Computed values

With HSE12, we obtain for ZnRh$_7$ (#225) (remark: doubtful) a near-Fermi-level density of states (DOS, window half-width ≈ 0.2 eV) of 0.543 states/eV per atom.